## AgPbSeF (P4/nmm)
r2SCAN meta-GGA results
bulk elastic modulus: 63 GPa

## Nb2GaC MAX phase (P63/mmc)
r2SCAN meta-GGA results
bulk elastic modulus: 188 GPa

## BiNiRhO₆ (No. 102)
r²SCAN+U results
bulk elastic modulus: 174 GPa

## tin(IV) oxide (No. 60)
r2SCAN meta-GGA results
bulk elastic modulus: 196 GPa
experiment: SnO2 (rutile, P42/mnm): bulk modulus 203 GPa

## Ca2Zn5Si3 (P4mm)
r2SCAN meta-GGA results
bulk elastic modulus: 76 GPa

## V₃N₂ (No. 31)
r2SCAN meta-GGA results
bulk elastic modulus: 225 GPa

## Y₁₀Pb₄C₃ (No. 139)
r2SCAN meta-GGA results
bulk elastic modulus: 75 GPa

## Ti₂NbIr (No. 40)
r2SCAN meta-GGA results
bulk elastic modulus: 197 GPa

## LiSrAs (No. 187)
DFT-LDA results
bulk elastic modulus: 45 GPa

## HfTiCoIn (No. 99)
r2SCAN meta-GGA results
bulk elastic modulus: 123 GPa

## Zr₃Tc₂Zn (No. 123)
r2SCAN meta-GGA results
bulk elastic modulus: 144 GPa

## Hf4V2Ge5 (Ibam)
PET-OMat-S (machine-learned potential) results
bulk elastic modulus: 139 GPa

## NH₄In(C₂O₄)₂·2H₂O (No. 180)
r²SCAN+rVV10 results
bulk elastic modulus: 45 GPa

## CaPtAl (P4/nmm)
PET-MAD-S 1.6 (machine-learned potential) results
bulk elastic modulus: 68 GPa

## Y₃RhPd₂In₂Sn (No. 38)
DFT (PBEsol) results
bulk elastic modulus: 104 GPa

## Eu2Cu(SO4)2(OH)4 (P21/c)
r2SCAN meta-GGA results
bulk elastic modulus: 66 GPa